1. B20 cobalt monosilicide: optB86b-vdW m<sub>spin</sub>(Co) 0.00 μB